[DFT-r2SCAN] tetragonal BiCsO₂ (space group P4mm, tetragonal): theoretical density = 6.60 g/cm3, cohesion energy = 3.37 eV per atom
[r2SCAN+rVV10] orthorhombic Hf₃ThSb (space group Cmcm, orthorhombic): theoretical density = 11.60 g/cm3, energy relative to the most stable decomposition products = 38 meV/atom, cohesion energy = 6.25 eV per atom, DOS at E_F = 0.78 per eV per atom